Calculated properties

Calculations on Mg₂NF (space group R3̄m) with DFT-r2SCAN yield an electron effective mass in the ab plane of 0.39 m₀ and an electron effective mass along the c axis of 0.26 m₀.
With r²SCAN+rVV10, we obtain for CsKAgSb (space group P2₁/m) a me*[010] of 0.20 m₀, a conduction-band effective mass along a of 0.56 m₀ and a conduction-band effective mass normal to the (001) plane of 1.2 m₀.
Calculations on C₂₆H₃₈N₆S₂ (space group P1̄) with r²SCAN+rVV10 yield a me* at 13° from b of 1.5 m₀ and a conduction-band effective mass at 10° from the a axis of 5.9 m₀.
Calculations on C₄H₁₂N₆NiS₂ (space group P2₁/c) with r²SCAN+rVV10 yield a me* at 6° from the (100) plane normal of 2.1 m₀, a me* at 6° from c of 3.5 m₀ and a me*[010] of 9.8 m₀.
With r²SCAN+U, we obtain for HoFeO₃ perovskite a conduction-band effective mass along a of 2.2 m₀, an electron effective mass along the c axis of 5.2 m₀ and a me*[010] of 7.0 m₀.
With r²SCAN+rVV10, we obtain for Rb2OsI2Br4 (space group Fmmm) a conduction-band effective mass along a of 1.6 m₀ and a me*[010] of 1.9 m₀.
With r²SCAN+U, we obtain for CdCoF₆ (space group R3̄) an electron effective mass in the ab plane of 24 m₀.
With DFT-r2SCAN, we obtain for NdTa7O19 (space group P-6c2) an electron effective mass in the ab plane of 5.7 m₀ and an electron effective mass along the c axis of 1.2 m₀.
With r²SCAN+rVV10, we obtain for LiBr₃ (space group R3̄m) an electron effective mass in the ab plane of 2.5 m₀ and an electron effective mass along the c axis of 0.13 m₀.
With r²SCAN+rVV10, we obtain for SnGeO3 (space group P21/c) an electron effective mass in a direction tilted 8 degrees from the perpendicular to the ab plane of 0.49 m₀, a conduction-band effective mass at 8° from the a axis of 0.51 m₀ and a me*[010] of 0.93 m₀.
Calculations on Li₂Ba₃Cd₂As₄ (space group P3̄m1) with r²SCAN+rVV10 yield an electron effective mass in the ab plane of 0.11 m₀ and an electron effective mass along the c axis of 18 m₀.
With r²SCAN+rVV10, we obtain for Tl₃Pm₂TbTe₆ (space group C2/m) a conduction-band effective mass along a of 0.40 m₀, a me*[010] of 0.42 m₀ and a conduction-band effective mass normal to the (001) plane of 4.2 m₀.
With r²SCAN+U, we obtain for MnGeF₆ (space group R3̄) an electron effective mass in the ab plane of 0.62 m₀ and an electron effective mass along the c axis of 0.57 m₀.
With r²SCAN+rVV10, we obtain for C8H36N4O16P4 (space group P-1) a me* at 3° from b of 0.75 m₀, an electron effective mass along an axis tilted 24 degrees from [111] of 0.81 m₀ and an electron effective mass along an axis tilted 32 degrees from [11̄1̄] of 1.1 m₀.
Calculations on Mg₂AuAlSe₄ (space group I4̄2m) with r²SCAN+rVV10 yield an electron effective mass in the ab plane of 0.18 m₀ and an electron effective mass along the c axis of 0.20 m₀.
With r²SCAN+rVV10, we obtain for PdH2I4 (space group P-1) a conduction-band effective mass at 2° from the a axis of 0.47 m₀, an electron effective mass along an axis tilted 16 degrees from [111] of 2.6 m₀ and a me* at 33° from the (010) plane normal of 11 m₀.